Calculated properties

optB88-vdW run on anatase hafnium dioxide finished: unit cell volume = 166.6 Å³, number of atoms in the cell = 12, volume per atom = 13.88 Å³
DFT (PBE) run on B2 potassium bromide finished: unit cell volume (Z = 1) = 65.41 Å³
DFT (r2SCAN) run on trigonal RhCuSe2 (No. 156) finished: unit cell volume = 74.96 Å³, number of formula units Z = 1, volume per atom = 18.74 Å³
DFT (r2SCAN) run on CrMnAs (F-43m) finished: unit cell volume (12 atoms) = 197.0 Å³, volume per atom = 16.42 Å³
DFT (r2SCAN) run on KSr3TaO6 (R-3c) finished: unit cell volume (hexagonal axes, Z = 6) = 1011 Å³, volume per atom = 15.32 Å³
MACE-MPA-0 (machine-learned potential) run on tetragonal W8Cu (No. 139) finished: unit cell volume = 282.1 Å³, number of formula units Z = 2
DFT (PBEsol) run on triclinic Cu2SrBaO3 (No. 2) finished: unit cell volume (14 atoms) = 269.8 Å³
DFT (r2SCAN) run on NaAlSe2 (I4/mcm) finished: unit cell volume (Z = 4) = 370.1 Å³
DFT (r2SCAN) run on triclinic Ga4In2P2Sb3As (No. 1) finished: unit cell volume (Z = 1) = 318.9 Å³, volume per atom = 26.58 Å³
r2SCAN+U run on monoclinic Li6MnFeC2O14P2 (No. 6) finished: unit cell volume (Z = 1) = 268.1 Å³
DFT (r2SCAN) run on tetragonal Na2I3BrF2 (No. 107) finished: unit cell volume (Z = 2) = 463.8 Å³
PET-OMat-S (machine-learned potential) run on cubic AlCu2Ag (No. 216) finished: unit cell volume (Z = 4) = 223.8 Å³
SevenNet-l3i5 (machine-learned potential) run on alpha-GaPO4 (P3121) finished: unit cell volume (Z = 3) = 244.4 Å³
DFT (r2SCAN) run on monoclinic Hg3CdSeTe3 (No. 8) finished: unit cell volume = 543.2 Å³, number of formula units Z = 2
DFT (r2SCAN) run on hexagonal GaLuO3 (No. 194) finished: unit cell volume (10 atoms) = 119.1 Å³
r2SCAN+rVV10 run on triclinic CH5SeSBr3 (No. 1) finished: unit cell volume (22 atoms) = 387.6 Å³
r2SCAN+rVV10 run on orthorhombic PdRb2S2 (No. 71) finished: unit cell volume = 258.6 Å³, number of atoms in the cell = 10
DFT (r2SCAN) run on trigonal NdK3Sb2O6 (No. 147) finished: unit cell volume (12 atoms) = 234.6 Å³, volume per atom = 19.55 Å³
rVV10 run on trigonal MoTiSeTe3 (No. 156) finished: unit cell volume = 156.1 Å³, number of atoms in the cell = 6
DFT (r2SCAN) run on tetragonal Nb12N13 (No. 119) finished: unit cell volume = 536.5 Å³, number of formula units Z = 2
DFT (PBE) run on monoclinic Zn3GaAl2In3O12 (No. 8) finished: unit cell volume (Z = 2) = 495.7 Å³, volume per atom = 11.80 Å³
DFT (r2SCAN) run on hexagonal AlKSi (No. 194) finished: unit cell volume (Z = 2) = 169.6 Å³
DFT-LDA run on orthorhombic In2TeP (No. 74) finished: unit cell volume = 409.5 Å³, number of formula units Z = 4
DFT (PBEsol) run on rhombohedral ZnMg4S3Se2 (No. 160) finished: unit cell volume (hexagonal axes) = 696.6 Å³, number of formula units Z = 3
DFT-LDA run on HgCl2 (Pnma) finished: unit cell volume (12 atoms) = 293.0 Å³, volume per atom = 24.42 Å³
r2SCAN+U run on orthorhombic CoNiKF6 (No. 47) finished: unit cell volume = 120.7 Å³, number of atoms in the cell = 9, volume per atom = 13.41 Å³
hybrid DFT (HSE06) run on monoclinic Bi2Sr2O2S3 (No. 12) finished: unit cell volume = 412.1 Å³, number of atoms in the cell = 18, volume per atom = 22.89 Å³
DFT-LDA run on rhombohedral NbTaLi2O6 (No. 146) finished: unit cell volume (hexagonal axes) = 305.7 Å³, number of atoms in the cell = 30
AM05 run on NiAs-type BaO (P63/mmc) finished: unit cell volume (Z = 2) = 80.89 Å³
DFT (r2SCAN) run on WRh2 (Immm) finished: unit cell volume (Z = 2) = 85.98 Å³
DFT (r2SCAN) run on trigonal AlMgLiH6 (No. 150) finished: unit cell volume = 237.9 Å³, number of atoms in the cell = 27
DFT (r2SCAN) run on tetragonal La2NBi (No. 129) finished: unit cell volume = 223.3 Å³, number of formula units Z = 2